Computed values

[r2SCAN+rVV10] Dy3PbC (No. 221): density ρ = 10.13 g/cm3, density of states at the Fermi level = 0.41 per eV per atom
[DFT (r2SCAN)] BaTlAsP6 (No. 11): density ρ = 4.01 g/cm3, decomposition energy ΔEd (compound minus competing phases) = 35 meV/atom, cohesive energy = 3.41 eV per atom
[rev-vdW-DF2] (NS2F4)(BrF2) (No. 1): density ρ = 2.46 g/cm3, decomposition energy ΔEd (compound minus competing phases) = 230 meV/atom
[DFT (r2SCAN)] Na2MgCl4 (No. 55): density ρ = 2.27 g/cm3, decomposition energy ΔEd (compound minus competing phases) = 8 meV/atom, cohesive energy = 3.42 eV per atom
[DFT (r2SCAN)] Cs4Sc3F13 (No. 123): density ρ = 3.90 g/cm3, cohesive energy = 5.08 eV per atom
[DFT (r2SCAN)] Ca3Ga2N4 (No. 58): density ρ = 4.21 g/cm3, cohesive energy = 4.38 eV per atom [measured: Ca3Ga2N4 (β, tetragonal): density = 4.195 g/cm³ (X-ray density)]
[DFT (r2SCAN)] Na2PtPb3 (Cmcm): density ρ = 8.62 g/cm3, cohesive energy = 2.97 eV per atom, density of states at the Fermi level = 0.43 per eV per atom
[DFT (r2SCAN)] MgZrFe4 (No. 216): density ρ = 6.49 g/cm3, decomposition energy ΔEd (compound minus competing phases) = 71 meV/atom, cohesive energy = 4.38 eV per atom, density of states at the Fermi level = 1.10 per eV per atom
[DFT (PBEsol)] B2AsN (No. 115): density ρ = 4.848 g/cm3, mean distance to the closest neighbouring atom = 1.773 Å, mean interatomic distance between nitrogen and its 4 nearest neighbouring atoms = 1.704 Å, mean interatomic distance between arsenic and its 4 nearest neighbouring atoms = 1.981 Å
[DFT (r2SCAN)] LiNiP (P4/nmm): density ρ = 4.03 g/cm3, cohesive energy = 3.86 eV per atom, density of states at the Fermi level = 0.65 per eV per atom
[DFT (r2SCAN)] Pd5InP (No. 123): density ρ = 10.37 g/cm3, decomposition energy ΔEd (compound minus competing phases) = -65 meV/atom, cohesive energy = 4.36 eV per atom, density of states at the Fermi level = 0.15 per eV per atom
[optB86b-vdW] wurtzite CdS: density ρ = 4.74 g/cm3 [measured: density = 4.82 g/cm³ (greenockite, hexagonal)]
[r2SCAN+rVV10] LiSrSb (No. 62): density ρ = 4.41 g/cm3, decomposition energy ΔEd (compound minus competing phases) = -93 meV/atom, cohesive energy = 3.26 eV per atom
[DFT (PBEsol)] cubic SrCl2, under biaxial strain of -0.5% in the (110) plane: density ρ = 3.201 g/cm3, mean distance to the closest neighbouring atom = 2.983 Å, shortest Cl nearest-neighbour distance = 2.983 Å, distance from Cl to its farthest first-shell neighbor = 2.995 Å, out-of-plane strain ε⊥ for the (110) orientation = 0.506 % [measured: unstrained SrCl2 (fluorite, Fm-3m): density = 3.052 g/cm³ (300 K, X-ray density)]
[r2SCAN+rVV10] RbTl3(TeO3)2 (No. 176): density ρ = 7.37 g/cm3, decomposition energy ΔEd (compound minus competing phases) = -6 meV/atom, cohesive energy = 3.68 eV per atom
[DFT (r2SCAN)] CuMgGaO4 (No. 74): density ρ = 5.24 g/cm3, decomposition energy ΔEd (compound minus competing phases) = 12 meV/atom, cohesive energy = 4.66 eV per atom
[DFT (r2SCAN)] Sr2Ta2O7 (No. 36): density ρ = 7.00 g/cm3, decomposition energy ΔEd (compound minus competing phases) = -11 meV/atom, cohesive energy = 6.91 eV per atom
[DFT (r2SCAN)] CaPt2 (No. 194): density ρ = 12.71 g/cm3, decomposition energy ΔEd (compound minus competing phases) = 62 meV/atom, cohesive energy = 5.44 eV per atom, density of states at the Fermi level = 0.46 per eV per atom
[DFT (r2SCAN)] GdPb3 (No. 221): density ρ = 11.22 g/cm3, cohesive energy = 3.50 eV per atom, density of states at the Fermi level = 0.70 per eV per atom
[DFT (r2SCAN)] Cr2Mn3Ni9P7 (No. 174): density ρ = 6.96 g/cm3, cohesive energy = 4.41 eV per atom, density of states at the Fermi level = 0.432 per eV per atom
[DFT (r2SCAN)] TlScO2 (R-3m): density ρ = 8.01 g/cm3, decomposition energy ΔEd (compound minus competing phases) = 106 meV/atom, cohesive energy = 5.50 eV per atom
[DFT (PBE)] Li3Rh4SiB2 (No. 127): density ρ = 6.50 g/cm3, decomposition energy ΔEd (compound minus competing phases) = 114 meV/atom, cohesive energy = 4.98 eV per atom, density of states at the Fermi level = 0.27 per eV per atom
[DFT (PBE)] TaNiP (Pnma): density ρ = 11.51 g/cm3, decomposition energy ΔEd (compound minus competing phases) = -3 meV/atom, cohesive energy = 6.23 eV per atom, density of states at the Fermi level = 0.17 per eV per atom
[r2SCAN+rVV10] TlAu3Se2 (No. 164): density ρ = 10.10 g/cm3, decomposition energy ΔEd (compound minus competing phases) = 103 meV/atom, cohesive energy = 3.31 eV per atom
[DFT (r2SCAN)] BaCo2F6 (No. 59): density ρ = 4.66 g/cm3, cohesive energy = 4.73 eV per atom
[DFT (r2SCAN)] SrI2 (Fm-3m): density ρ = 4.36 g/cm3, cohesive energy = 3.34 eV per atom [measured: SrI2 (Pbca): density = 4549 kg/m³, or 4.549 g/cm³ (298 K), cohesive energy = 3.23 eV per atom (heats of formation)]
[r2SCAN+D4] Nb2O2IBr3 (P1): density ρ = 4.91 g/cm3, decomposition energy ΔEd (compound minus competing phases) = 5 meV/atom
[DFT (r2SCAN)] Na2CuFe2O6 (No. 5): density ρ = 4.35 g/cm3, decomposition energy ΔEd (compound minus competing phases) = 41 meV/atom, cohesive energy = 4.38 eV per atom
[DFT (r2SCAN)] Ho3Ir2Pt (P-3m1): density ρ = 15.00 g/cm3, density of states at the Fermi level = 0.43 per eV per atom
[DFT (PBE)] SrRh2B2 (No. 70): density ρ = 6.85 g/cm3, decomposition energy ΔEd (compound minus competing phases) = -22 meV/atom, cohesive energy = 5.67 eV per atom, density of states at the Fermi level = 0.20 per eV per atom
[DFT (r2SCAN)] Y2AsTe (No. 166): density ρ = 5.85 g/cm3, cohesive energy = 5.10 eV per atom, density of states at the Fermi level = 0.385 per eV per atom
[DFT (r2SCAN)] beta-BaCu2S2: density ρ = 5.71 g/cm3, decomposition energy ΔEd (compound minus competing phases) = 12 meV/atom, cohesive energy = 4.26 eV per atom